Compound & Space group & System & Method & εs \\
\hline
Mg3Cr2Si3O12 garnet & - & - & r2SCAN+U and HSE06 & 13.6 \\
Y2AgCuO4 & P-6m2, #187 & - & r2SCAN meta-GGA & 10.1 \\
Ca2CdO3 & P-3m1, #164 & at the lattice parameters of Ca2MgO3 & DFT-LDA & 11.9 \\
In4Sn3O12 & P1 & - & r2SCAN meta-GGA & 17.7 \\